Calculated properties

When MgNpBr₆ (C2/m, no. 12) is calculated with r²SCAN+rVV10, the m*e (∥ layers) is 5.5 m₀, the electron DOS mass mde is 10 m₀, the effective density of states at the conduction band edge at 300 K is 8.2e+20 cm⁻³, the E(next same-spin CB) − E(lowest CB) is 0.01 eV, the hole effective mass mh* is 12 m₀ and the in-plane mh* is 12 m₀.